monoclinic Rh<sub>3</sub>PtGa in C2/c was studied in r²SCAN, where its unscreened Drude plasma energy equals 2.99 eV, its minimum Drude plasma frequency over polarization directions equals 2.71 eV, its negative of the ratio of the real to the imaginary part of the permittivity at 633 nm equals 0.55, its solar-weighted absorptance of an optically thick sample equals 28 %, its daylight transmittance of a 10 nm film equals 14 % and its width of the hyperbolic region equals 0.00 eV. hexagonal Y<sub>3</sub>RhIn<sub>5</sub> in P-62m was studied in r²SCAN, where its unscreened Drude plasma energy equals 3.07 eV, its minimum Drude plasma frequency over polarization directions equals 2.82 eV, its lowest plasmon excitation energy equals 12.57 eV, its solar-weighted absorptance of an optically thick sample equals 48 %, its daylight transmittance of a 10 nm film equals 24 % and its width of the hyperbolic region equals 0.00 eV. Within r²SCAN, tetragonal Nb<sub>4</sub>VRu<sub>5</sub> in P4/mmm is found to have an unscreened Drude plasma energy of 4.94 eV, a minimum Drude plasma frequency over polarization directions of 3.53 eV, a lowest plasmon excitation energy of 10.52 eV, a solar-weighted absorptance of an optically thick sample of 36 %, a daylight transmittance of a 10 nm film of 12 % and a width of the hyperbolic region of 0.00 eV. Within r²SCAN, Na3Hg2 in P42/mnm is found to have an unscreened Drude plasma energy of 3.42 eV, a minimum Drude plasma frequency over polarization directions of 2.87 eV, a lowest plasmon excitation energy of 2.65 eV, a photon-energy span of the clear window above the plasmon of 0.00 eV, a negative of the ratio of the real to the imaginary part of the permittivity at 633 nm of 1.7 and a solar-weighted absorptance of an optically thick sample of 28 %. cubic HfTaV<sub>4</sub> in F-43m was studied in r²SCAN, where its unscreened Drude plasma energy equals 3.16 eV, its lowest plasmon excitation energy equals 19.93 eV, its solar-weighted absorptance of an optically thick sample equals 37 %, its daylight transmittance of a 10 nm film equals 10 % and its interband ε<sub>2</sub> averaged over 800–2500 nm equals 43. Ta4NbMo5 in P4/mmm was studied in r²SCAN, where its unscreened Drude plasma energy equals 7.84 eV, its minimum Drude plasma frequency over polarization directions equals 7.54 eV, its lowest plasmon excitation energy equals 11.34 eV, its negative of the ratio of the real to the imaginary part of the permittivity at 633 nm equals 0.19, its solar-weighted absorptance of an optically thick sample equals 33 % and its daylight transmittance of a 10 nm film equals 25 %. Within r²SCAN, orthorhombic MoAl<sub>2</sub> in Cmcm is found to have an unscreened Drude plasma energy of 1.96 eV, a minimum Drude plasma frequency over polarization directions of 1.75 eV, a lowest plasmon excitation energy of 18.88 eV, a solar-weighted absorptance of an optically thick sample of 54 %, a daylight transmittance of a 10 nm film of 24 % and a width of the hyperbolic region of 0.00 eV. Within r²SCAN, tetragonal Ti<sub>3</sub>Tc<sub>2</sub>Ag in P4/mmm is found to have an unscreened Drude plasma energy of 4.07 eV, a minimum Drude plasma frequency over polarization directions of 3.91 eV, a lowest plasmon excitation energy of 11.68 eV, a solar-weighted absorptance of an optically thick sample of 43 %, a daylight transmittance of a 10 nm film of 14 % and a width of the hyperbolic region of 0.00 eV. SrPd4Ga8 in I4/mmm was studied in r²SCAN, where its unscreened Drude plasma energy equals 4.58 eV, its minimum Drude plasma frequency over polarization directions equals 3.69 eV, its lowest plasmon excitation energy equals 14.14 eV, its negative of the ratio of the real to the imaginary part of the permittivity at 633 nm equals 0.17, its solar-weighted absorptance of an optically thick sample equals 36 % and its daylight transmittance of a 10 nm film equals 18 %. Within r²SCAN, Ba2InGa7 in P-4m2 is found to have an unscreened Drude plasma energy of 4.07 eV, a minimum Drude plasma frequency over polarization directions of 2.66 eV, a lowest plasmon excitation energy of 11.87 eV, a solar-weighted absorptance of an optically thick sample of 38 %, a daylight transmittance of a 10 nm film of 17 % and a width of the hyperbolic region of 0.00 eV. Within r²SCAN, LaFeSn3 in I4mm is found to have an unscreened Drude plasma energy of 3.34 eV, a minimum Drude plasma frequency over polarization directions of 3.08 eV, a lowest plasmon excitation energy of 13.56 eV, a solar-weighted absorptance of an optically thick sample of 43 %, a daylight transmittance of a 10 nm film of 20 % and a width of the hyperbolic region of 0.00 eV. Within r²SCAN, tetragonal CsOsIrP<sub>2</sub> in I-4m2 is found to have an unscreened Drude plasma energy of 2.81 eV, a minimum Drude plasma frequency over polarization directions of 0.59 eV, a lowest plasmon excitation energy of 0.86 eV, a photon-energy span of the clear window above the plasmon of 0.00 eV, a solar-weighted absorptance of an optically thick sample of 64 % and a daylight transmittance of a 10 nm film of 36 %. Within r2SCAN+rVV10, cubic La<sub>3</sub>Sb in Pm-3m is found to have an unscreened Drude plasma energy of 4.95 eV, a lowest plasmon excitation energy of 10.69 eV, a negative of the ratio of the real to the imaginary part of the permittivity at 633 nm of 0.82, a solar-weighted absorptance of an optically thick sample of 32 %, a daylight transmittance of a 10 nm film of 36 % and an interband ε<sub>2</sub> averaged over 800–2500 nm of 47. YMg2Sn in P4/mmm was studied in r²SCAN, where its unscreened Drude plasma energy equals 4.78 eV, its minimum Drude plasma frequency over polarization directions equals 4.49 eV, its lowest plasmon excitation energy equals 13.01 eV, its solar-weighted absorptance of an optically thick sample equals 44 %, its daylight transmittance of a 10 nm film equals 20 % and its width of the hyperbolic region equals 0.00 eV. tetragonal Hf<sub>2</sub>Nb<sub>2</sub>Rh in I4/mmm was studied in r²SCAN, where its unscreened Drude plasma energy equals 4.92 eV, its minimum Drude plasma frequency over polarization directions equals 3.05 eV, its lowest plasmon excitation energy equals 12.65 eV, its negative of the ratio of the real to the imaginary part of the permittivity at 633 nm equals 0.04, its solar-weighted absorptance of an optically thick sample equals 36 % and its daylight transmittance of a 10 nm film equals 19 %. Within r²SCAN, monoclinic BaMgZn in C2/m is found to have an unscreened Drude plasma energy of 3.31 eV, a minimum Drude plasma frequency over polarization directions of 2.40 eV, a lowest plasmon excitation energy of 9.00 eV, a negative of the ratio of the real to the imaginary part of the permittivity at 633 nm of 0.23, a solar-weighted absorptance of an optically thick sample of 42 % and a daylight transmittance of a 10 nm film of 32 %. rhombohedral Ca<sub>2</sub>CuSi in R3m was studied in r2SCAN+rVV10, where its unscreened Drude plasma energy equals 3.52 eV, its minimum Drude plasma frequency over polarization directions equals 2.11 eV, its lowest plasmon excitation energy equals 11.34 eV, its negative of the ratio of the real to the imaginary part of the permittivity at 633 nm equals 0.23, its solar-weighted absorptance of an optically thick sample equals 43 % and its daylight transmittance of a 10 nm film equals 45 %. Ba4InNb3O12 in Im-3m was studied in r²SCAN, where its unscreened Drude plasma energy equals 1.68 eV, its lowest plasmon excitation energy equals 0.60 eV, its photon-energy span of the clear window above the plasmon equals 0.14 eV, its solar-weighted absorptance of an optically thick sample equals 82 %, its daylight transmittance of a 10 nm film equals 96 % and its interband ε<sub>2</sub> averaged over 800–2500 nm equals 4.2. rhombohedral LaMg<sub>2</sub>Zn<sub>2</sub>Sn<sub>2</sub> in R-3m was studied in r²SCAN, where its unscreened Drude plasma energy equals 4.40 eV, its minimum Drude plasma frequency over polarization directions equals 2.74 eV, its lowest plasmon excitation energy equals 12.46 eV, its solar-weighted absorptance of an optically thick sample equals 40 %, its daylight transmittance of a 10 nm film equals 15 % and its width of the hyperbolic region equals 0.00 eV. Within r²SCAN, monoclinic Ca<sub>5</sub>Ge<sub>4</sub> in C2/m is found to have an unscreened Drude plasma energy of 1.79 eV, a minimum Drude plasma frequency over polarization directions of 1.02 eV, a lowest plasmon excitation energy of 13.28 eV, a solar-weighted absorptance of an optically thick sample of 58 %, a daylight transmittance of a 10 nm film of 24 % and a width of the hyperbolic region of 0.05 eV. cubic Sr<sub>4</sub>MgTi<sub>3</sub>O<sub>12</sub> in Im-3m was studied in r²SCAN, where its unscreened Drude plasma energy equals 2.04 eV, its lowest plasmon excitation energy equals 1.22 eV, its photon-energy span of the clear window above the plasmon equals 2.30 eV, its solar-weighted absorptance of an optically thick sample equals 77 %, its daylight transmittance of a 10 nm film equals 96 % and its interband ε<sub>2</sub> averaged over 800–2500 nm equals 1.3. Within r²SCAN, monoclinic Ca<sub>2</sub>NiSi<sub>2</sub> in C2/m is found to have an unscreened Drude plasma energy of 3.59 eV, a minimum Drude plasma frequency over polarization directions of 2.34 eV, a lowest plasmon excitation energy of 14.25 eV, a solar-weighted absorptance of an optically thick sample of 50 %, a daylight transmittance of a 10 nm film of 31 % and a width of the hyperbolic region of 0.00 eV. SrLaRh2Ga4 in Amm2 was studied in r²SCAN, where its unscreened Drude plasma energy equals 3.92 eV, its minimum Drude plasma frequency over polarization directions equals 3.42 eV, its lowest plasmon excitation energy equals 13.37 eV, its negative of the ratio of the real to the imaginary part of the permittivity at 633 nm equals 0.24, its solar-weighted absorptance of an optically thick sample equals 41 % and its daylight transmittance of a 10 nm film equals 33 %. Within r²SCAN, Mg2Rh3Sb in Cmmm is found to have an unscreened Drude plasma energy of 3.95 eV, a minimum Drude plasma frequency over polarization directions of 3.05 eV, a lowest plasmon excitation energy of 17.61 eV, a solar-weighted absorptance of an optically thick sample of 46 %, a daylight transmittance of a 10 nm film of 28 % and a width of the hyperbolic region of 0.00 eV.